Calculated properties

compound & space group & system & theory & largest ratio of power factor to scattering time at 300 K [×10¹⁰ W/(m K² s)] & largest ratio of power factor to scattering time at 600 K [×10¹⁰ W/(m K² s)] & largest ratio of power factor to scattering time at 900 K [×10¹⁰ W/(m K² s)] \\
\hline
LiO$_{6}$Sr$_{3}$Ta & R$\bar{3}$c & n-type conduction & HSE06 + spin-orbit coupling & 17 & 30 & 34 \\